| formula | space group | system | functional | remark | transverse speed of sound in a polycrystal [km/s] | elastic Debye temperature [K] |
|---|---|---|---|---|---|---|
| CsRbIn2O2 | Cm | - | HSE | - | 1.604 | 176.6 |
| LaMnPb | P4/nmm | - | GGA-PBEsol | not the ground state | 1.509 | 170.8 |
| Li2MnBr2Cl2 | Pmm2 | 2 + 2 superlattice | r²SCAN | - | 2.096 | 248.0 |
| GdYMn2Fe2Si4 | C222 | - | SevenNet-l3i5 (machine-learned potential) | - | 3.062 | 408.2 |
| CsRbCaH$_{4}$ | Cmcm | - | MACE-MPA-0+D3(BJ) (machine-learned potential) | - | 2.147 | 256.3 |
| Mg3HgIr2Cu6 | R3m | - | PET-MAD-S 1.6 (machine-learned potential) | - | 2.380 | 324.0 |
| La$_{3}$Ag$_{2}$NiGa$_{2}$Sn | Ima2 | - | MACE-MPA-0 (machine-learned potential) | - | 1.918 | 222.8 |
| CdHg$_{5}$Te$_{6}$ | P31m | - | Stillinger-Weber (force field) | - | 1.407 | 145.6 |